Simulation summary

According to r2SCAN, trigonal Mn<sub>4</sub>O<sub>9</sub>Sb<sub>2</sub> (P-3c1) has a bulk modulus of 157 GPa.
According to rev-vdW-DF2, Ag9InSn2 (P-6m2) has a density of electronic states g(E) within roughly 0.4 eV on either side of the Fermi level of 0.309 states/eV per atom.
According to r2SCAN+rVV10, tetragonal BeCu<sub>2</sub>GeSe<sub>4</sub> (I-42m) has a ΔH<sub>f</sub> of -0.4 eV/atom.
According to r2SCAN+rVV10, orthorhombic Cl<sub>9</sub>PTe (Ima2) has an EFG tensor eigenvalue V<sub>zz</sub> for P of 0.49 ×10²¹ V/m² and an asymmetry parameter of the electric field gradient at P of 0.72.
At the r2SCAN level, tetragonal ordered Sn<sub>0.5</sub>Si<sub>0.5</sub>S<sub>2</sub> (I-4) shows a ΔH<sub>f</sub> of -0.6 eV/atom.
At the r2SCAN + SOC level, trigonal MnMoV<sub>4</sub> (P-3m1) shows a MAE density of 0.96 MJ/m³ and a magnetocrystalline energy of 0.16 meV per magnetic atom.
According to HSE06, hexagonal CuGa<sub>3</sub>Rh<sub>2</sub>Sc<sub>3</sub> (P-62m) (remark: doubtful: it includes the strain energy of another functional's geometry) has a ΔH<sub>f</sub> of -0.9 eV/atom.
According to r2SCAN, tetragonal Al<sub>2</sub>IrMn<sub>2</sub>RhTi<sub>2</sub> (P-4m2) has an average Bader volume of Ti of 9.3 Å³, an average Bader volume of Mn of 14.3 Å³, an average Bader volume of Rh of 23.8 Å³, an average Bader volume of Ir of 26.0 Å³ and an average Bader volume of Al of 6.8 Å³.
At the PBEsol level, a neutral vacant copper site in triclinic CuF<sub>6</sub>Ge (P-1) (32-site supercell) shows a net μ<sub>spin</sub> per cell of 5 Bohr magnetons and a largest single-site spin moment (m<sub>max</sub>) of 1.058 Bohr magnetons.
According to optB88-vdW, D019 Ti3Sn (P63/mmc) has a cell volume per atom of 18 Å³ per atom.
At the r2SCAN+rVV10 level, orthorhombic AgCd<sub>2</sub>GaS<sub>4</sub> (100) with a trigonal Sc<sub>2</sub>C (01-11) overlayer (remark: this method failed a lab check: work of separation) shows a work of separation (WoS) of 2.41 J/m^2.
According to r2SCAN+rVV10, cubic Sb<sub>2</sub>Se<sub>3</sub>Sn<sub>3</sub> (Pm-3m) has a ΔH<sub>f</sub> of -0.2 eV/atom.